* Cs4Sb4TeSe4S3 [P-1, No. 2]: r2SCAN+rVV10 net magnetic moment 0.00 μB/formula unit
* Li4OBr2 [I4/mmm, No. 139]: r²SCAN net magnetic moment 0.00 μB/formula unit
* Pb3GeO5 [P21]: GGA-PBE net magnetic moment 0.00 μB/formula unit
* YCr2Ga2C [P4/mmm]: LDA net magnetic moment 0.00 μB/formula unit
* KLi6TaO6 [R-3m]: r²SCAN net magnetic moment 0.00 μB/formula unit
* CoNiCu5 [C2/c]: HSE (remark: another spin order may be lower) net magnetic moment 2.85 μB/formula unit
* Fe4Co6MnPdNi4 [Fmmm, No. 69]: r²SCAN (remark: another spin order may be lower) net magnetic moment 29.00 μB/formula unit
* GeSbTe [P-3m1, No. 164]: r2SCAN+rVV10 net magnetic moment 0.00 μB/formula unit
* Be4GeO6 [P3, No. 143]: HSE net magnetic moment 0.00 μB/formula unit
* Na2CdPb [F-43m, No. 216]: r²SCAN net magnetic moment 0.00 μB/formula unit
* Fe4N [Pm-3m]: r²SCAN net magnetic moment 10.61 μB/formula unit
* BaCr(AsO4)2 [C2/m, No. 12]: r2SCAN+U net magnetic moment 0.00 μB/formula unit
* Cs2CdSiO4 [Pca21, No. 29]: r2SCAN+rVV10 net magnetic moment 0.00 μB/formula unit
* Li24CrNb7O32 [Cm, No. 8]: r²SCAN (remark: the magnetic order is undecided) net magnetic moment 1.00 μB/formula unit
* LiAgSiS3 [C2221, No. 20]: r2SCAN+rVV10 net magnetic moment 0.00 μB/formula unit
* CrSI [P21/m]: r2SCAN+rVV10 net magnetic moment 3.0 μB/formula unit
* Zr2Mn2BeSn [Cmcm]: r²SCAN net magnetic moment 0.00 μB/formula unit
* HfFe2Pd8 [C2/m, No. 12]: r²SCAN net magnetic moment 7.54 μB/formula unit
* Mg4CdTe5 [I4/m, No. 87]: HSE06+D3 net magnetic moment 0.00 μB/formula unit
* CoPd2F6 [P42/mnm, No. 136]: r2SCAN+U net magnetic moment 0.00 μB/formula unit
* Cs2AgCl4 [I4/mmm]: HSEsol net magnetic moment 1.00 μB/formula unit
* RbNa(BF4)2 [R32, No. 155]: HSE net magnetic moment 0.00 μB/formula unit
* MgZnSi [F-43m]: r²SCAN net magnetic moment 0.00 μB/formula unit
* Na3FeF6 [P21/c]: r²SCAN (remark: the magnetic order is undecided) net magnetic moment 0.00 μB/formula unit
* MgVRh4Ga2 [P4/mmm, No. 123]: r2SCAN+SOC (remark: other calculations of this phase find no net moment) net magnetic moment 1.16 μB/formula unit
* double perovskite LiPr2RuO6: r²SCAN (remark: 4f moments left out) net magnetic moment 0.00 μB/formula unit
* Cs3GaO3 [P21/c, No. 14]: r²SCAN net magnetic moment 0.00 μB/formula unit
* CuNi2O3 [C2/m, No. 12]: r2SCAN+U net magnetic moment 0.00 μB/formula unit
* MgHg2CoTe4 [I-42m]: r2SCAN+rVV10 net magnetic moment 0.00 μB/formula unit
* CoNi3Au2Cu2N2 [Fmmm, No. 69]: r²SCAN (remark: another spin order may be lower) net magnetic moment 1.99 μB/formula unit
* altaite (lead(II) telluride): HSE06+D3 net magnetic moment 0.00 μB/formula unit
* In8SbAs7 [F-43m, No. 216]: r2SCAN+rVV10 net magnetic moment 0.00 μB/formula unit